r2SCAN+rVV10 run on monoclinic Ba3As14(001) deposited on tetragonal Zr3GeO8(001) finished: ideal work of separation = 0.16 J m-2, smallest cross-interface atomic separation = 1.87 Å, interface dipole = 0.56 eV
r2SCAN+rVV10 run on palmierite-type Ba3V2O8(0001) deposited on palmierite-type Ba3P2O8(0001) finished: ideal work of separation = 1.31 J m-2, smallest cross-interface atomic separation = 2.82 Å, interface dipole = -0.0150 eV
r2SCAN+rVV10 run on Sn(100) on NaTaO3(120) (orthorhombic perovskite structure) (remark: this method failed a lab check: a work of adhesion's change between two substrates) finished: ideal work of separation = 0.40 J m-2, adhesion energy Wad (capped at twice the metal's surface energy) = 0.40 J m-2, equilibrium contact angle = 109 deg
r2SCAN+rVV10 run on GdFeO3-type SrRuO3(100) deposited on hexagonal Mg(0001) finished: ideal work of separation = 2.48 J m-2, smallest cross-interface atomic separation = 1.97 Å, contact potential difference Φ(SrRuO3) − Φ(Mg) = 1.12 eV
r2SCAN+rVV10 run on bcc Cs(111) deposited on cubic AcH2(111) finished: ideal work of separation = 0.295 J m-2, smallest cross-interface atomic separation = 3.21 Å, contact potential difference Φ(Cs) − Φ(AcH2) = -0.329 eV
r2SCAN+rVV10 run on tetragonal Ba2OTe(001) deposited on high-temperature BaSiO3(001) finished: ideal work of separation = 0.384 J m-2, smallest cross-interface atomic separation = 2.75 Å, interface dipole = 0.686 eV
r2SCAN+rVV10 run on Fddd TiGe2(010) on R-3 ZnGeO3(0001) (remark: this method failed a lab check: work of separation) finished: ideal work of separation = 0.90 J m-2
r2SCAN+rVV10 run on tetragonal Ga2AsP(100) [zincblende (110)] deposited on tetragonal HgCdTe2(100) [zincblende (110)] finished: ideal work of separation = 0.59 J m-2, smallest cross-interface atomic separation = 2.49 Å, interface dipole = 0.03 eV
r2SCAN+rVV10 run on orthorhombic CaTiO3(100) deposited on TiO2(100) (P4_2/mnm) finished: ideal work of separation = 1.52 J m-2, smallest cross-interface atomic separation = 1.84 Å, interface dipole = -1.68 eV
r2SCAN+rVV10 run on hexagonal PdTe(10-10) deposited on body-centered tetragonal Pa(110) finished: ideal work of separation = 1.92 J m-2, smallest cross-interface atomic separation = 2.75 Å, contact potential difference Φ(PdTe) − Φ(Pa) = 1.29 eV
r2SCAN+rVV10 run on tetragonal NiSi3P4(102) deposited on rhombohedral Al2O3(01-12) finished: ideal work of separation = 0.676 J m-2, smallest cross-interface atomic separation = 1.64 Å, interface dipole = 1.65 eV
r2SCAN+rVV10 run on NaCl-type LiI(100) deposited on hexagonal MoTe2(0001) finished: ideal work of separation = 0.231 J m-2, smallest cross-interface atomic separation = 4.03 Å, interface dipole = -0.0530 eV
r2SCAN+rVV10 run on anti-K2NiF4-type Ca4Bi2O(001) deposited on tetragonal Ba2OTe(001) finished: ideal work of separation = 0.41 J m-2, smallest cross-interface atomic separation = 3.25 Å, interface dipole = 0.86 eV
r2SCAN+rVV10 run on B3 AlSb(110) deposited on cubic ZnTe(110) finished: ideal work of separation = 1.18 J m-2, smallest cross-interface atomic separation = 2.59 Å, interface dipole = 0.109 eV
r2SCAN+rVV10 run on rhombohedral Pt2Te3(0001) deposited on face-centered cubic Au(111) finished: ideal work of separation = 1.02 J m-2, smallest cross-interface atomic separation = 2.74 Å, contact potential difference Φ(Pt2Te3) − Φ(Au) = -0.589 eV
r2SCAN+rVV10 run on Fddd TiGe2(111) on Fm-3m MgO(100) (remark: this method failed a lab check: work of separation) finished: ideal work of separation = 0.401 J m-2